Computed values

PET-OMAD-S+D3(BJ) (machine-learned potential) run on As₂Sb₂S₃Se₃ (space group R3m, No. 160) finished: lowest Γ-point phonon frequency excluding acoustic modes (imaginary reported as negative) = 28.10 cm-1
r2SCAN+rVV10 run on gold aluminum phosphide Au₆AlP₃ (space group P1̄, No. 2) finished: theoretical density = 12.03 g/cm3, ΔE vs. competing phases = 123 meV per atom, cohesive energy = 3.80 eV per atom, DOS at E_F = 0.27 per eV per atom